r2SCAN predicts that TaPt5 in Cmmm has a V/N of 15.5 Å3/atom.
r2SCAN+rVV10 with HSE06 band edges gives Fm-3m NaCl(110) on Pnma YF3(010) a VBO (NaCl relative to YF3) of 2.60 eV and a CBO (NaCl relative to YF3) of -1.02 eV.
r2SCAN gives YRh2Ge2 in P4/nmm an ωp of 4.32 eV, an rms electron group velocity at EF of 4.82 ×10⁵ m/s, a ρλ of 13.7 ×10⁻¹⁶ Ω m², a smallest principal plasma frequency of 3.22 eV, a maximum plasma frequency of 4.77 eV and a ρ0λ along the best axis of 11.5 ×10⁻¹⁶ Ω m².
r2SCAN predicts that GdZrAu2Ga2 in P-6m2 has an Au–Ga nearest-neighbor distance of 2.58 Å, a Zr–Ga nearest-neighbor distance of 2.94 Å and a Gd–Au nearest-neighbor distance of 3.17 Å.
r2SCAN+rVV10 predicts that AgAuCF6 in P-1 has a V/N of 13.6 Å3/atom.
r2SCAN+rVV10 gives NaMgPuCl6 in P-31c a Mg–Cl nearest-neighbor distance of 2.51 Å, a Pu–Cl nearest-neighbor distance of 2.72 Å and a Na–Cl nearest-neighbor distance of 2.81 Å.
r2SCAN predicts that MgIn12Sn3 in P4/mmm has a N_5s(EF) of In in states/(eV·In atom) of 0.13, a N_5p(EF) of In in states/(eV·In atom) of 0.29, a N_5s(EF) of Sn in states/(eV·Sn atom) of 0.088 and a N_5p(EF) of Sn in states/(eV·Sn atom) of 0.43.
r2SCAN predicts that Au3ScO6 in P-1 has a centre of the most intense infrared absorption band of 661 cm⁻¹, an intensity of the strongest IR band of 2002 km/mol, an IR intensity summed over all modes of 5915 km/mol and a wavenumber of the highest-lying longitudinal polar phonon of 744 cm⁻¹.